Ca3VO4 [Cmmm] by PBEsol+U (remark: not the ground state) → unit-cell volume (Z = 2) 200.6 Å³
Ti₃VO₈ [Cm] by r2SCAN meta-GGA → unit-cell volume (Z = 2) 284.4 Å³, volume per atom 11.85 Å³
Ba3CeNp2O9 [P-3m1] by r2SCAN+U → unit-cell volume (Z = 1) 263.1 Å³
Zr3Zn [I4/mmm] by DFT-LDA → unit-cell volume (Z = 2) 152.5 Å³
SnO₂ [P3₂21] by r2SCAN meta-GGA → unit-cell volume 150.6 Å³, number of formula units Z 3, volume per atom 16.73 Å³
MgPa₂O₆ [C2/c] by r2SCAN0 → unit-cell volume (36 atoms) 442.4 Å³
NaAsS₂ [P2₁/c] by r2SCAN meta-GGA → unit-cell volume 380.5 Å³, number of atoms in the cell 16
Mg₃ZnS₂SeTe [Pm] by vdW-DF3-opt1 → unit-cell volume 198.8 Å³, number of formula units Z 1
Mg₂Zn₂S₃Se [Amm2] by GGA-PBEsol → unit-cell volume 346.5 Å³, number of formula units Z 2
TiRh₃ [Pm3̄m] by r2SCAN meta-GGA → unit-cell volume 55.96 Å³, number of atoms in the cell 4, volume per atom 13.99 Å³
RbAg₂AsS₄ [I222] by r2SCAN+rVV10 → unit-cell volume (Z = 2) 384.8 Å³
NpSn₂F₈ [C2/m] by r2SCAN+rVV10 → unit-cell volume (Z = 2) 312.8 Å³
CsBeSbSe₃ [Cmc2₁] by r2SCAN+rVV10 → unit-cell volume 686.9 Å³, number of atoms in the cell 24, volume per atom 28.62 Å³
K2Te [Fm-3m] by GGA-PBEsol → unit-cell volume 524.3 Å³, number of formula units Z 4, volume per atom 43.70 Å³
stannite Cu2CdSnS4 [I-42m] by GGA-PBE → unit-cell volume 349.6 Å³, number of formula units Z 2
Nb₂MoRu₉ [P4/mmm] by r2SCAN meta-GGA → unit-cell volume (Z = 1) 172.6 Å³
HfTe₄ [P4/mcc] by r2SCAN meta-GGA → unit-cell volume (10 atoms) 323.5 Å³
YScInN₃ [Cmmm] by GGA-PBEsol → unit-cell volume 306.6 Å³, number of formula units Z 4, volume per atom 12.78 Å³
Sr₂Si₃O₈ [C2/m] by MACE-MPA-0 (machine-learned potential) → unit-cell volume 303.5 Å³, number of atoms in the cell 26
KBa₃Ce₃PaAs₈ [R3̄m] by r2SCAN meta-GGA → unit-cell volume (hexagonal axes, Z = 3) 1476 Å³
TiMoH [Cm] by revPBE → unit-cell volume (6 atoms) 70.74 Å³
B2 FeCo [Pm-3m] by r2SCAN meta-GGA → unit-cell volume 22.80 Å³, number of formula units Z 1
GaB4As3PSb [P1] by SG4 → unit-cell volume (Z = 1) 153.5 Å³
Ti4Mn3Ir [Pmmm] by r2SCAN meta-GGA → unit-cell volume 109.9 Å³, number of atoms in the cell 8, volume per atom 13.74 Å³